DFT results

La3NiGa3Sn2 [P-62m] by r2SCAN -> E above hull 121 meV/atom, cohesion energy 4.16 eV atom⁻¹, N(EF) 0.59 per eV per atom, Sommerfeld parameter γ from the bare DOS at EF 12.51 mJ/(mol K²), ρ_calc 6.92 g/cm^3, ΔHf (incl. SOC) -0.667 eV atom⁻¹
Sr8PdIn2 [C2/m] by r2SCAN -> E above hull 57 meV/atom, cohesion energy 2.44 eV atom⁻¹, N(EF) 0.67 per eV per atom, Sommerfeld parameter γ from the bare DOS at EF 17.5 mJ/(mol K²), ρ_calc 3.99 g/cm^3